Calculations on Ag2SnSe3 (Imm2) with r²SCAN+rVV10 (remark: has imaginary modes; without LO-TO splitting) yield a highest-frequency Γ mode without LO–TO splitting of 247 cm⁻¹.